| Compound | Space group | Functional | Remark | Net moment per formula unit [μB] |
|---|---|---|---|---|
| CoCu | Fd-3m | PBEsol | another spin order may be lower | 1.60 |
| V3CAs | Cmcm | PBEsol | - | 0.00 |